DFT-r2SCAN run on hexagonal zirconium rhodium antimonide (Zr6RhSb2) (P-62m) finished: resistivity times mean free path along worst axis = 41.3 ×10⁻¹⁶ Ω m²
DFT-r2SCAN run on orthorhombic intermetallic LaCu2Al5 (Immm) finished: resistivity times mean free path along worst axis = 22.3 ×10⁻¹⁶ Ω m²
DFT-r2SCAN run on rhombohedral intermetallic Sc2Zr4Ti (R3m) finished: resistivity times mean free path along worst axis = 35.1 ×10⁻¹⁶ Ω m², spin polarisation of current = -3 %
DFT-r2SCAN run on Hf4PdC2 (Cmcm) finished: resistivity times mean free path along worst axis = 54.2 ×10⁻¹⁶ Ω m²